Computed values

With HSE, we obtain for Br6NaReTl in P-31c a calculated minimum direct energy gap of 2.45 eV. With HSE, we obtain for Ag3CsHo2Te5 in Cmcm (remark: 4f levels left out) a calculated minimum direct energy gap of 1.77 eV, a calculated E_gap with SO coupling of 1.46 eV and a calculated lowest direct bandgap including spin-orbit interaction of 1.58 eV. With HSE, we obtain for CdCsS3Sm in Cmcm (remark: 4f levels left out) a calculated minimum direct energy gap of 3.67 eV. With HSE, we obtain for Rb3KS2 in P-4m2 a calculated minimum direct energy gap of 3.05 eV and a calculated E_gap with SO coupling of 2.98 eV.